Calculated properties

HgIn4Sb4S in R3m
functional: CHGNet 0.3.0 (machine-learned potential)
volume of the conventional unit cell (hexagonal axes, Z = 3): 1033 Å³

V2Pt3 in I4/mmm
functional: PET-OMat-S (machine-learned potential)
volume of the conventional unit cell: 145.4 Å³
number of atoms in the cell: 10

FrLiCuPo2 in I-4m2
functional: HSE06
volume of the conventional unit cell: 329.1 Å³
number of formula units Z: 2
volume per atom: 32.91 Å³

LiNi2Al3 in P-3m1
functional: r2SCAN
volume of the conventional unit cell (6 atoms): 72.72 Å³

GeGa4Te7 in P-3m1
functional: PBE+D3(BJ)
volume of the conventional unit cell (Z = 1): 310.6 Å³
volume per atom: 25.88 Å³

titanium aluminide in P-6m2
functional: MEAM (force field)
volume of the conventional unit cell (2 atoms): 33.53 Å³

MoPdSe4 in P21/c
functional: r2SCAN
remark: doubtful: a missing or small moment may come from starting with too little spin, or none
volume of the conventional unit cell (12 atoms): 235.7 Å³

tellurium-I
functional: PET-OMat-S+D3(BJ) (machine-learned potential)
volume of the conventional unit cell: 98.24 Å³
number of atoms in the cell: 3

Ta7Mo5 in Cmmm
functional: r2SCAN
volume of the conventional unit cell: 405.8 Å³
number of formula units Z: 2

LaMg2 in Fd-3m
functional: PBE
volume of the conventional unit cell: 678.2 Å³
number of formula units Z: 8

LiWPt6 in P4/mmm
functional: r2SCAN
volume of the conventional unit cell: 118.2 Å³
number of atoms in the cell: 8

D1a Ni4W
functional: HSEsol
volume of the conventional unit cell: 110.0 Å³
number of atoms in the cell: 10
volume per atom: 11.00 Å³

MgGePb2N4 in C2
functional: PET-OMat-S (machine-learned potential)
volume of the conventional unit cell (Z = 2): 252.4 Å³

WC-type zirconium monosulfide
functional: r2SCAN
volume of the conventional unit cell (Z = 1): 35.79 Å³

MgHg2Se2Te in Imm2
functional: HSE06
volume of the conventional unit cell (12 atoms): 366.0 Å³

AgMg2GaS4 in Pmn21
functional: r2SCAN
volume of the conventional unit cell: 355.0 Å³
number of formula units Z: 2

Mg3Pt in I4/mcm
functional: r2SCAN
volume of the conventional unit cell: 286.4 Å³
number of atoms in the cell: 16

K3Ag3P2 in R-3m
functional: r2SCAN
volume of the conventional unit cell (hexagonal axes): 633.7 Å³
number of formula units Z: 3
volume per atom: 26.40 Å³

NbZnPt2 in P4/mmm
functional: TM
volume of the conventional unit cell: 60.99 Å³
number of formula units Z: 1

La2Pd4Ge3Bi in P-4m2
functional: r2SCAN
volume of the conventional unit cell: 208.3 Å³
number of formula units Z: 1

LaNiAl in Pnma
functional: r2SCAN
volume of the conventional unit cell: 238.9 Å³
number of formula units Z: 4

Zr8Zn4InGa3 in Immm
functional: PBEsol
volume of the conventional unit cell: 587.0 Å³
number of formula units Z: 2
volume per atom: 18.34 Å³

PbLu2TiO6 in P21/m
functional: r2SCAN
volume of the conventional unit cell: 292.2 Å³
number of atoms in the cell: 20

Ca2YAuO6 in Fm-3m
functional: LDA
volume of the conventional unit cell (Z = 4): 526.7 Å³